First-principles data

| compound | space group | theory | result |
|---|---|---|---|
| strontium hafnium sulfide (Sr$_{2}$HfS$_{4}$) | Pbam | hybrid DFT (HSE06) | unit cell volume (Z = 2) 349.4 Å³; volume per atom 24.96 Å³ |
| ordered Hf$_{2.5}$Zr$_{0.5}$C | C2 | SevenNet-0 (machine-learned potential) | cell volume V 302.5 Å³; number of atoms in the cell 16 |
| hexagonal rhenium diboride | - | HSEsol | unit-cell volume 53.16 Å³; number of atoms in the cell 6 |
| Ge$_{3}$SiO$_{8}$ | C2/m | rigid-ion Morse (force field) | cell volume V 438.9 Å³; number of formula units Z 4 |
| zinc vanadium oxide (ZnV$_{7}$O$_{17}$) | P$\bar{1}$ | r2SCAN+U | unit cell volume (50 atoms) 710.5 Å³ |
| KLiZnO2 | P3m1 | TM | unit cell volume (5 atoms) 62.89 Å³; volume per atom 12.58 Å³ |
| WCo intermetallic | Pmma | DFT (PBEsol) | cell volume V (Z = 2) 50.92 Å³ |
| TaVGe | P4/nmm | DFT (PBEsol) | unit cell volume 89.46 Å³; number of formula units Z 2 |
| Tb3CuAl3Ge2 | P-62m | DFT (r2SCAN) | volume of the conventional unit cell 176.9 Å³; number of atoms in the cell 9 |
| TiCuAl intermetallic | Imma | hybrid DFT (HSE06) | unit cell volume 175.7 Å³; number of formula units Z 4 |
| SnO$_{2}$ (tin(IV) oxide) | I$\bar{4}$2d | DFT (r2SCAN) | volume of the conventional unit cell (12 atoms) 268.3 Å³ |
| lead calcium sulfide (PbCaS$_{2}$) | R$\bar{3}$m | WC | volume of the conventional unit cell (hexagonal axes) 294.4 Å³; number of atoms in the cell 12 |